Calculated properties

PBEsol gives Cl$_3$NiRb (P6$_3$/mmc, No. 194) (-1% isotropic strain within the (0001) plane) (remark: without LO-TO splitting) a highest zone-center phonon frequency of 295 cm⁻¹. PBEsol gives CdNTi$_3$ (Pm-3m, No. 221) (remark: without LO-TO splitting) a highest zone-center phonon frequency of 629 cm⁻¹.